Simulation summary

r2SCAN+rVV10 gives monoclinic CrCuP₂Se₆ [C2] a unit cell volume of 443.4 Å³, a number of formula units Z of 2 and a volume per atom of 22.17 Å³.

DFT (r2SCAN) gives tetragonal Al₄CoNi₂ [P4/mmm] a unit cell volume (Z = 1) of 91.55 Å³ and a volume per atom of 13.08 Å³.

DFT (r2SCAN) predicts that rhombohedral Pd₁₅Ba₈B [R3m] has a unit cell volume (hexagonal axes, 72 atoms) of 1591 Å³.

WC gives tetragonal PbCa₂BaO [P4/mmm] a unit cell volume of 129.8 Å³ and a number of atoms in the cell of 5.

r2SCAN+D4 predicts that triclinic Cu₂Y₂SeS₃ [P1̄] has a unit cell volume (16 atoms) of 302.7 Å³.

r2SCAN+D3(BJ) predicts that rhombohedral CeNF [R3̄m] has a unit cell volume (hexagonal axes, 18 atoms) of 257.2 Å³.

hybrid DFT (HSE06) gives hexagonal ScCaLiF₆ [P6̄] a unit cell volume of 97.29 Å³ and a number of formula units Z of 1.

DFT (LDA) gives rhombohedral LuLiSi₂O₆ [R3̄] a unit cell volume (hexagonal axes) of 304.3 Å³ and a number of atoms in the cell of 30.

vdW-DF3-opt1 predicts that trigonal Ga₂Cu₂ScY [P3̄m1] has a unit cell volume (Z = 1) of 103.6 Å³ and a volume per atom of 17.27 Å³.

DFT (r2SCAN) gives trigonal Au₂Ca₆N₃Cl [P3̄m1] a unit cell volume of 237.0 Å³, a number of atoms in the cell of 12 and a volume per atom of 19.75 Å³.

PET-MAD-S 1.6 (machine-learned potential) predicts that monoclinic AlGaO₃ has a unit cell volume of 197.0 Å³, a number of atoms in the cell of 20 and a volume per atom of 9.850 Å³.

DFT (r2SCAN) gives orthorhombic Al₃InP₄ [Pmm2] a unit cell volume of 173.7 Å³, a number of formula units Z of 1 and a volume per atom of 21.71 Å³.

r2SCAN+rVV10 predicts that RbAuBr6 [P-1] has a unit cell volume of 263.0 Å³ and a number of atoms in the cell of 8.

DFT (r2SCAN) gives orthorhombic IrErSi [Pnma] a unit cell volume (12 atoms) of 209.3 Å³ and a volume per atom of 17.44 Å³.

DFT-PBE predicts that 2H-GaAs has a unit cell volume of 95.03 Å³, a number of formula units Z of 2 and a volume per atom of 23.76 Å³.

DFT-PBE gives tetragonal Mn₃Se₂ [P4mm] (remark: doubtful) a unit cell volume (5 atoms) of 88.09 Å³ and a volume per atom of 17.62 Å³.